Calculated properties

Y3IrAl3SnGe [P-6] by r²SCAN+SOC => density of states within about 0.2 eV of the Fermi level 0.254 states/eV per atom
Hg2Cu3S3Te2 [R3m, no. 160] by LDA => density of states within about 0.2 eV of the Fermi level 0.617 states/eV per atom
Mo4SnGeC2 [P-6m2, no. 187], on the lattice of Mo4AlGeC2 by optPBE-vdW => density of states within about 0.2 eV of the Fermi level 0.592 states/eV per atom
Sc4Pd2AuIn [R-3m, no. 166], (11-20) surface plane, 7.1 Å film by r²SCAN => density of states within about 0.2 eV of the Fermi level 0.839 states/eV per atom
Ca2PtPd [Fm-3m, no. 225], (110) surface plane, 9.7 Å film by BEEF-vdW (remark: doubtful) => density of states within about 0.2 eV of the Fermi level 0.351 states/eV per atom
LuIrSi3 [I4mm, no. 107] by LDA => density of states within about 0.2 eV of the Fermi level 0.278 states/eV per atom
Sn3Se2 [I4/mmm, no. 139] by HSE => density of states within about 0.2 eV of the Fermi level 0.297 states/eV per atom
Hf2ZrNbN4 [Pmmm, no. 47] by GGA-PBEsol => density of states within about 0.2 eV of the Fermi level 0.329 states/eV per atom, shear modulus (Hill average) 160.8 GPa, Young's modulus (Hill average) 407.3 GPa, Poisson's ratio (Hill average) 0.266, longitudinal speed of sound in a polycrystal 6.776 km/s, transverse speed of sound in a polycrystal 3.824 km/s